Simulation summary

Q: What does r²SCAN give for Nb2MoFe in P4/mmm?
A: The calculated band gap is 0.00 eV.